First-principles data

Q: What does r2SCAN give for Te in P3₁21, No. 152?
A: The lowest zone-center optical phonon frequency (negative if imaginary) is 81.53 cm-1.